DFT results

Compound & Symmetry & Method & Y 4d contribution to N(EF) in states per eV per Y atom & Zn 3d contribution to N(EF) in states per eV per Zn atom \\
\hline
Mg9Y11Zn4 & Cmmm, orthorhombic & DFT-r2SCAN & 1.30 & 0.016 \\